First-principles data

According to WC, Li2NaP (Fm-3m) has an effective mass of electrons of 0.31 m0. At the r²SCAN level, FFe2NaO3 (Cm) shows a ρ of 4.20 g cm⁻³, a decomposition energy (negative if stable) of 155 meV per atom and a cohesive energy Ec of 4.72 eV atom⁻¹. At the GGA-PBEsol level, AcCRh (P42/mmc) shows a ρ of 9.55 g cm⁻³ and a N(EF) of 0.46 per eV per atom. At the r²SCAN level, bcc vanadium shows a mean density of states in a window of roughly ±0.2 eV centred on EF of 1.663 states/eV per atom, an average Fermi velocity of 4.139 10⁵ m/s, a direction-averaged Drude plasma frequency of 8.192 eV and an orientationally averaged ρλ figure of merit of 3.540 10⁻¹⁶ Ω m². As measured, it has a plasma energy of 5.29 eV (from infrared Drude fit, optical). At the a learned potential, Reuss's bound at 300 K, on a structure that the potential relaxed and DFT didn't level, OsSb4Zr11 (I422) shows a MLFF Reuss bound on the bulk modulus at T = 300 K of 113.8 GPa. At the optB86b-vdW level, PaSe2Cl (P21/m) shows a formation energy of -1.53 eV atom⁻¹. At the GFN1-xTB (tight binding) level, rock-salt silicon carbide (Fm-3m) shows an energy per atom referenced to form 1 in space group P63mc of 828.0 meV per atom. According to r2SCAN+rVV10, at 0 K, by one route, F5K5O6Ti3 (P21) has a spontaneous electric polarisation (Ps) of 26.0 μC cm⁻². At the PET-MAD, by classical dynamics level, LiSbO3 (Pnna) (element: Li, temperature: 800, vacancies: 2) shows a log₁₀ Li-ion conductivity (or upper bound) at 800 K with 2% Li vacancies from MD with a universal interatomic potential of -1.59 S/cm and an activation energy for Li diffusion with 2% Li vacancies from MD with a universal potential of 0.31 eV. At the r²SCAN level, PTeZr2 (P63/mmc) (without spin polarization) shows a ρ of 6.55 g cm⁻³, a cohesive energy Ec of 5.63 eV atom⁻¹ and a N(EF) of 0.38 per eV per atom. According to GGA-PBE, antiperovskite Fe3NNi has a lattice parameter along the a axis of 3.775 Å, a ρ of 7.413 g cm⁻³ and an average nearest-neighbor distance ⟨dNN⟩ of 2.044 Å. Experimentally, it has a = 3.79 Å (cubic antiperovskite). According to r²SCAN, AuKPd3Sr (R3m) has a minimum over directions of the r2SCAN phonon-limited resistivity ρ at 300 K of 22.38 micro-ohm cm, a resistivity anisotropy ρ_max/ρ_min (r2SCAN) of 1.38, a phonon-limited resistivity at 77 K from the Ziman formula (r2SCAN) of 5.61 micro-ohm cm, a r2SCAN relative temperature coefficient of the electron-phonon resistivity, d(ln ρ)/dT, at 300 K of 0.345 % per K, a Drude momentum relaxation time at T = 300 K calculated with r²SCAN of 24.8 fs and an intraband plasma energy at the r2SCAN level of 2.69 eV. At the the Bethe-Salpeter equation (on r2SCAN's bands) level, potassium borohydride (KBH4) (P63mc) shows a S1 exciton binding energy (BSE) of 1.738 eV, an energy of the first bright exciton relative to the lowest singlet exciton of 30 meV, a total oscillator strength per unit volume of the lowest-energy bright exciton of 5.57 per nm³ and a first bright exciton's oscillator strength in its most strongly absorbed polarisation of 8.4 per nm³. According to r2SCAN+rVV10, potassium auride (KAu) (Fm-3m) has a bulk modulus of 15 GPa, a modulus of elasticity in shear of 6 GPa and a Young's modulus of 15 GPa. At the r2SCAN+rVV10 level, Ac2IK3Te4 (Cm) shows a formation energy of -1.68 eV atom⁻¹. According to r²SCAN, LiSe2Y (P4/mmm) has a ρ of 4.56 g cm⁻³ and a cohesive energy Ec of 4.56 eV atom⁻¹. At the r²SCAN level, Br2LiRb (Cmc21) shows a formation energy of -1.87 eV atom⁻¹. At the r2SCAN level, germanium-doped GaAs with a dopant concentration of 10^18 cm⁻³, annealed at 350 °C after growth at 1000 °C, an anion share of 0 and a hydrogen partial pressure of 10^−3.5 bar shows a base-10 logarithm of the hole concentration per cm³ of 18.14, a decimal logarithm of the compensation charge density in cm⁻³ of 13.05, a log₁₀ solid solubility (cm⁻³) of 20.48 and a supersaturation Δμ of -1.10 eV. At the GGA-PBE level, cubic boron nitride ((110) biaxial strain, ε = -1%) shows a calculated bandgap energy of 4.37 eV. Measurements on unstrained BN (cubic, F-43m) find a band gap of 6.5 eV. At the PBE+D3(BJ) level, antifluorite sodium selenide (Fm-3m) ((001) biaxial strain, ε = +1%) shows a strain energy Es of 0.839 meV per atom and an average in-plane stress (tensile positive) of 0.519 GPa. At the the Wannier-Mott model (on r2SCAN's masses and permittivity) level, GeNa2Se4Zn (Pc) shows an a_exc (Wannier-Mott) of 13.9 Å and an exciton binding energy in the hydrogenic Wannier model of 0.096 eV. According to PBE+D3, PbAlS2F (P4/mmm) (remark: doubtful) has a wavenumber of the lowest-lying optical phonon at the Brillouin zone centre (negative if imaginary) of 25.03 cm⁻¹. At the HSE level, tetragonal lanthanum oxychloride shows a calculated bandgap energy of 5.70 eV. According to GW (G₀W₀@PBE), aluminum nitride (AlN) (external pressure of 3 GPa) has a calculated bandgap energy of 5.79 eV. As measured, AlN (wurtzite, P63mc) at ambient pressure has a band gap of 6.2 eV (298 K).